Calculated properties

Task: estimate the PET-OMAD-S+D3(BJ) (machine-learned potential) result for W3MoS2Se6 (P3m1).
Answer: volume of the conventional unit cell 218.1 Å³ and number of formula units Z 1

Task: estimate the WC result for orthorhombic CsAg2F3 (Immm).
Answer: volume of the conventional unit cell (12 atoms) 220.9 Å³

Q: What does r²SCAN give for orthorhombic MoRu3 (Pmm2)?
A: The volume of the conventional unit cell is 56.18 Å³ and the number of atoms in the cell is 4.

Q: What does PBEsol give for Pb2AlNbO6 (P4/mmm)?
A: The volume of the conventional unit cell is 121.2 Å³ and the number of formula units Z is 1.

Q: What does r²SCAN give for orthorhombic La4PtCu3 (Pmm2)?
A: The volume of the conventional unit cell (Z = 1) is 201.8 Å³.

Task: estimate the HSE06 result for orthorhombic Tl2TaNbO6 (Imma).
Answer: volume of the conventional unit cell 604.4 Å³ and number of formula units Z 4

Task: estimate the r²SCAN result for triclinic CsInSn2Se6 (P1).
Answer: volume of the conventional unit cell (10 atoms) 334.0 Å³

Task: estimate the PBE result for orthorhombic CaPbHf2O6 (Pmm2).
Answer: volume of the conventional unit cell 141.3 Å³ and number of formula units Z 1